Calculated properties

At the r2SCAN+rVV10 with HSE06 band edges level, P on S's site in RbKS (Pnma) (in the growth that favours it most) shows an E_form at the VBM (q = +1) of 0.20 eV, an E_form at the VBM (q = 0) of 0.86 eV and an E_form at the VBM (q = -1) of 2.98 eV.
According to HSE06, a neutral Se vacancy (site 6 of 6) in a sheet of Hf₃ZrS₂Se₆ (36-atom host supercell, chemical potentials taken from the elemental phases) (remark: doubtful: it includes the strain energy of another functional's geometry) has a formation energy E_f of 3.60 eV.